Simulation summary

Calculations on double perovskite strontium copper tellurate with r2SCAN+U yield a unit-cell volume (Z = 2) of 251.2 Å³.
With PBEsol, we obtain for thallium astatide (TlAt) (#225) a unit-cell volume (Z = 4) of 339.7 Å³.
With r2SCAN+D3(BJ), we obtain for ZrPt4Se8Te2 (#156) a unit-cell volume (15 atoms) of 340.3 Å³.
Calculations on La3Cu4Ge4 (#71) with r2SCAN yield a unit-cell volume (22 atoms) of 445.1 Å³ and a volume per atom of 20.23 Å³.
With PBEsol, we obtain for RuSi2 (Fm-3m) a unit-cell volume (12 atoms) of 178.4 Å³.
With r2SCAN, we obtain for Pb4STe3 (C2/m) a unit-cell volume of 521.9 Å³ and a number of formula units Z of 2.
Calculations on hafnium ditelluride (HfTe2) (#164) with PBE+D3(BJ) yield a unit-cell volume of 85.69 Å³, a number of atoms in the cell of 3 and a volume per atom of 28.56 Å³.
Calculations on vanadium dioxide(R) with r2SCAN yield a unit-cell volume of 58.34 Å³ and a number of formula units Z of 2.
Calculations on Sr3ZrHf2O9 (#123) with PBEsol yield a unit-cell volume of 208.0 Å³ and a number of formula units Z of 1.
With r2SCAN, we obtain for strontium zinc oxide (SrZnO2) (#62) a unit-cell volume (16 atoms) of 220.0 Å³.
With rev-vdW-DF2, we obtain for LiSbO2 (#99) a unit-cell volume (Z = 1) of 58.45 Å³.
With PBE, we obtain for Sr3Mn8B6 (#69) a unit-cell volume (68 atoms) of 898.3 Å³.